Calculated properties

YBi<sub>15</sub>O<sub>24</sub> in Pm by HSE06 -> computed E<sub>g</sub> (with SOC) 2.44 eV
24R-silicon carbide in R3m, substitutional gallium impurity at the silicon site (GaSi) by the study of a defect (r2SCAN, against HSE06's band edges) -> ΔH<sub>f</sub> of the defect at E<sub>F</sub> = E<sub>VBM</sub> + E<sub>g</sub>/2 in its most favorable growth limit 1.45 eV